LaAg2GeSi [I4mm] by r²SCAN → cell volume V 203.3 Å³, number of atoms in the cell 10
Ga3Al2N2Sb3 [Cm] by DFT-LDA → unit cell volume (Z = 2) 394.5 Å³
C4N2H12Br [P21/c] by MACE-MPA-0 (machine-learned potential) → conventional cell volume (Z = 4) 797.3 Å³
Cd2GeSiP4 [I-4] by r²SCAN → unit cell volume 349.4 Å³, number of formula units Z 2, volume per atom 21.84 Å³
titanium diantimonide [I4/mcm] by r2SCAN+D4 → unit cell volume 257.0 Å³, number of atoms in the cell 12
Bi2MnAlO6 [R3] by GGA-PBEsol → conventional cell volume (hexagonal axes, Z = 3) 347.4 Å³, volume per atom 11.58 Å³
Au2GaSe3 [Cc] by GGA-PBEsol → unit cell volume (24 atoms) 584.3 Å³
Tl4BaSnTe4 [R-3m] by r2SCAN+rVV10 → cell volume (hexagonal axes, Z = 3) 1099 Å³, volume per atom 36.63 Å³
Ca2AlTaO6 [Fm-3m] by AM05 → conventional cell volume (Z = 4) 451.5 Å³
La3Ge2Si [Cmcm] by r²SCAN → unit cell volume (Z = 8) 1275 Å³, volume per atom 26.56 Å³
Ra3Al3N5 [C2/c] by r²SCAN → volume of the unit cell (88 atoms) 1577 Å³
Ti3NbCN3 [P4/mmm] by SevenNet-l3i5 (machine-learned potential) → volume of the unit cell 81.22 Å³, number of formula units Z 1
NaZnAs [P4/nmm] by GGA-PBEsol → cell volume (6 atoms) 119.7 Å³
ordered Ga0.75Al0.25Sb [P3m1] by PET-MAD-S 1.6 (machine-learned potential) → volume of the unit cell 232.6 Å³, number of atoms in the cell 8
Ta2Nb2Au [C2/m] by vdW-DF3-opt2 → unit cell volume (10 atoms) 177.7 Å³
BaRhIrSi2 [I-4m2] by GGA-PBEsol → unit cell volume 196.3 Å³, number of formula units Z 2
HgIn2ZrBr6 [R3] by r2SCAN+rVV10 → volume of the unit cell (hexagonal axes, Z = 3) 1110 Å³
La6SiP2Te3 [C2/m] by r2SCAN+rVV10 → cell volume (24 atoms) 746.2 Å³, volume per atom 31.09 Å³
RhAu2Zn4 [I4/mmm] by r²SCAN → cell volume (14 atoms) 224.3 Å³
Hg4ZnS5 [I-4m2] by r²SCAN → unit cell volume (20 atoms) 492.1 Å³
Ta4NiIr7 [C2/m] by GGA-PBEsol → unit cell volume 355.1 Å³, number of formula units Z 2
Cs2CaMgCl6 [P4/mmm] by r2SCAN+rVV10 → conventional cell volume (10 atoms) 283.0 Å³
cubic calcium ruthenium trioxide by GGA-PBEsol → volume of the conventional unit cell 57.81 Å³, number of atoms in the cell 5
Ag2PbSiS4 [I222] by r²SCAN → volume of the unit cell (Z = 2) 350.6 Å³